{"formula": "HgAg2GeS4", "sg": "I-4", "xc": "DFT (PBEsol)", "conventional cell volume [Å³]": 361.0, "number of atoms in the cell": 16}
{"formula": "α-BiBr", "xc": "r2SCAN+rVV10", "unit cell volume (Z = 16) [Å³]": 1109}
{"formula": "HfZr2TiO8", "sg": "P-4m2", "xc": "PET-MAD-S 1.6 (machine-learned potential)", "cell volume [Å³]": 131.0, "number of atoms in the cell": 12}
{"formula": "PbPdNd2", "sg": "Pnma", "xc": "r2SCAN meta-GGA", "cell volume V [Å³]": 458.9, "number of formula units Z": 4, "volume per atom [Å³]": 28.68}